Simulation summary

When hexagonal Y2RuOs3 [P63/mmc] is calculated with r²SCAN, the net magnetic moment is 0.00 μB/formula unit.